Calculated properties

* Ba2UNiO6 [Fm-3m]: r²SCAN net moment 2.0 μB/formula unit
* BaSeS [Cc]: r²SCAN net moment 0.00 μB/formula unit
* AgAuO2 [C2/m]: r²SCAN net moment 0.00 μB/formula unit
* BaAgCuSiTe4 [I-4]: HSE06+D3 net moment 0.00 μB/formula unit